First-principles data

Within DFT (PBEsol), MgCu2SnTe4 (I-42m, no. 121) is found to have a volume of the conventional unit cell of 469.1 Å³, a number of formula units Z of 2 and a volume per atom of 29.32 Å³. Ag5Mg3 (C2/m) was studied in HSE06 hybrid DFT, where its unit cell volume (16 atoms) equals 291.1 Å³. Within DFT (PBEsol), RuOs2Pd4 (C2/m) is found to have a unit cell volume of 198.1 Å³, a number of atoms in the cell of 14 and a volume per atom of 14.15 Å³. Within CHGNet 0.3.0 (machine-learned potential), BaSrZr2O6 (P4/mmm, no. 123) is found to have a unit-cell volume of 151.0 Å³ and a number of atoms in the cell of 10. Within r2SCAN meta-GGA, Ba2Mg6Zn3 (P-62m, no. 189) is found to have a cell volume of 304.1 Å³ and a number of formula units Z of 1. ZnGa2SeSTe2 (P1) was studied in DFT (PBEsol), where its unit cell volume equals 180.5 Å³, its number of formula units Z equals 1 and its volume per atom equals 25.79 Å³. TaRu (P4/nmm) was studied in LAK, where its cell volume equals 66.75 Å³ and its number of atoms in the cell equals 4. Zr4CN2 (I-4m2, no. 119) was studied in HSEsol, where its unit cell volume (Z = 2) equals 192.9 Å³ and its volume per atom equals 13.78 Å³.